Crystal & Space group & System & Method & Remark & Result & experimental value \\
\hline
2H-CuAlO2 & P63/mmc & O vacancy & r2SCAN with HSE06 band edges & further charges may be stable & charge-state transition level (2+/1+) referenced to the VBM 0.53 eV; charge-state transition level (2+/1+) under the CBM 2.97 eV; charge-state transition level (1+/0) referenced to the VBM 1.10 eV; donor ionization energy (1+/0) 2.40 eV & - \\
GaAs (gallium monoarsenide) & - & O_As-H_i pair & DFT (r2SCAN) & - & charge-state transition level (2+/0) referenced to the VBM 0.10 eV & - \\
TlSbP2S6 & P2_1, #4 & point defect F_S, 2a (0.09, 0.7, 0.23) & hybrid DFT (HSE06) & - & charge-state transition level (1+/1-) referenced to the VBM 1.71 eV; charge-state transition level (1+/1-) under the CBM 0.92 eV & - \\
3R-molybdenum(IV) selenide & - & point defect F_Se, 3a (0, 0, 0.25) & DD-RSH-CAM & - & charge-state transition level (1+/0) referenced to the VBM 0.66 eV; donor ionization energy (1+/0) 0.71 eV & - \\
AgCu2PS4 & I-42m & Cu on Ag's site & r2SCAN with HSE06 band edges & - & charge-state transition level (0/2-) referenced to the VBM 2.37 eV; charge-state transition level (0/2-) under the CBM 0.16 eV & - \\
ZnO (zinc monoxide) & - & point defect Li_Zn & hybrid DFT (HSE06) & a level of Li_Zn(0) may be missing; Li_Zn probably holds its hole too weakly here & acceptor ionization energy (0/1-) 0.13 eV; charge-state transition level (0/1-) under the CBM 2.40 eV & ZnO (P63mc): defect level above the valence band 300 meV (for Li, acceptor, Zn site) \\
ThCl4 (thorium chloride) & I4_1/amd, #141 & point defect Nb_Th & r2SCAN+rVV10 with HSE06 band edges & further charges may be stable & charge-state transition level (1+/0) referenced to the VBM 2.10 eV; donor ionization energy (1+/0) 3.22 eV; acceptor ionization energy (0/1-) 2.91 eV; charge-state transition level (0/1-) under the CBM 2.40 eV; charge-state transition level (1-/2-) referenced to the VBM 4.11 eV; charge-state transition level (1-/2-) under the CBM 1.21 eV & - \\
Na14Cd2O9 & P-3, #147 & point defect F_O, 1a (0, 0, 0) & hybrid DFT (HSE06) & - & charge-state transition level (1+/0) referenced to the VBM 2.79 eV; donor ionization energy (1+/0) 0.09 eV & - \\
Cd4SeS3 & R3m, #160 & point defect S_Cd, 3a (0, 0, 0.5) & r2SCAN+rVV10 with HSE06 band edges & further charges may be stable & charge-state transition level (1+/0) referenced to the VBM 0.39 eV; donor ionization energy (1+/0) 1.32 eV; acceptor ionization energy (0/1-) 1.36 eV; charge-state transition level (0/1-) under the CBM 0.35 eV; charge-state transition level (1-/2-) referenced to the VBM 1.65 eV; charge-state transition level (1-/2-) under the CBM 0.06 eV & - \\
m-lanthanum orthoniobate & - & point defect O_i & hybrid DFT (HSE06) & - & charge-state transition level (2+/0) referenced to the VBM 1.17 eV; charge-state transition level (2+/0) under the CBM 4.20 eV; charge-state transition level (0/2-) referenced to the VBM 2.51 eV; charge-state transition level (0/2-) under the CBM 2.85 eV & - \\
PtSnTe & Pca2_1, #29 & point defect Sb_Te & hybrid DFT (HSE06) & - & acceptor ionization energy (0/1-) 0.00 eV; charge-state transition level (0/1-) under the CBM 0.17 eV & - \\
ZnSn2O5 & Cmcm, #63 & point defect Sb_Sn & r2SCAN with HSE06 band edges & - & charge-state transition level (1+/0) referenced to the VBM 2.72 eV; donor ionization energy (1+/0) 0.02 eV & - \\
Na2Ca3Si6O16 & P-1, #2 & point defect N_O, crystallographic site 2i, (x, y, z) = (0.28, 0.02, 0.54) & DD-RSH-CAM & - & charge-state transition level (1+/0) referenced to the VBM 0.66 eV; donor ionization energy (1+/0) 8.13 eV; acceptor ionization energy (0/1-) 4.46 eV; charge-state transition level (0/1-) under the CBM 4.33 eV & - \\
amorphous Al50N50 & - & point defect Ti_Al, mean of the individual site values & DFT (r2SCAN) & the same calculation in HSE06 failed its lab check in oxides; a learned potential made the glass & charge-state transition level (1+/0) referenced to the VBM 2.15 eV; acceptor ionization energy (0/1-) 2.57 eV & - \\
inverse spinel magnesium gallium oxide & Imma, #74 & point defect V_O, crystallographic site 8i, (x, y, z) = (0.24, 0.25, 0.0) & DD-RSH-CAM & further charges may be stable & charge-state transition level (2+/1+) referenced to the VBM 4.16 eV; charge-state transition level (2+/1+) under the CBM 1.97 eV; charge-state transition level (1+/0) referenced to the VBM 4.23 eV; donor ionization energy (1+/0) 1.91 eV & - \\
KSc2F7 & Cmmm, #65 & point defect Zr_Sc & hybrid DFT (HSE06) & - & charge-state transition level (1+/0) referenced to the VBM 7.33 eV; donor ionization energy (1+/0) 1.02 eV & - \\
Hf2RhIrAs2 & Pm, #6 & point defect V_Rh, 1a (0.19, 0, 0.56) & DD-RSH-CAM & - & charge-state transition level (1+/0) referenced to the VBM 0.48 eV; donor ionization energy (1+/0) 0.00 eV & - \\
Cd2Ge2As3P & C2, #5 & point defect Sb_Ge & hybrid DFT (HSE06) & - & charge-state transition level (1+/0) referenced to the VBM 0.82 eV; donor ionization energy (1+/0) 0.00 eV & - \\
amorphous Al25Hf12.5O62.5 & - & point defect H_i, mean of the individual site values & hybrid DFT (HSE06) & this method failed its lab check; a learned potential made the glass; the carrier often lies away from the defect & charge-state transition level (1+/0) referenced to the VBM 5.11 eV; donor ionization energy (1+/0) 0.62 eV; acceptor ionization energy (0/1-) 2.83 eV; charge-state transition level (0/1-) under the CBM 2.90 eV & - \\
orthorhombic silicon(IV) sulfide & - & point defect Cl_S & r2SCAN+rVV10 with HSE06 band edges & - & charge-state transition level (1+/0) referenced to the VBM 2.00 eV; donor ionization energy (1+/0) 1.84 eV; acceptor ionization energy (0/1-) 2.89 eV; charge-state transition level (0/1-) under the CBM 0.95 eV & - \\
Ca2Al2Hf2O9 & Pbcn, #60 & point defect Er_Ca & r2SCAN with HSE06 band edges & 4f levels left out & charge-state transition level (1+/0) referenced to the VBM 6.00 eV; donor ionization energy (1+/0) 0.84 eV; acceptor ionization energy (0/1-) 6.06 eV; charge-state transition level (0/1-) under the CBM 0.79 eV & - \\
BaHI3O9 & P2_1/c, #14 & point defect F_O, 4e site (0.34, 0.7, 0.74) & DD-RSH-CAM & - & charge-state transition level (1+/1-) referenced to the VBM 3.63 eV; charge-state transition level (1+/1-) under the CBM 2.51 eV & - \\
La2AgP2O & C2/m, #12 & point defect V_Ag & DD-RSH-CAM & - & acceptor ionization energy (0/1-) 0.01 eV; charge-state transition level (0/1-) under the CBM 0.50 eV & - \\
Mg2HgCdSe4 & I-42m, #121 & point defect F_Se & hybrid DFT (HSE06) & - & charge-state transition level (1+/1-) referenced to the VBM 1.72 eV; charge-state transition level (1+/1-) under the CBM 0.26 eV & - \\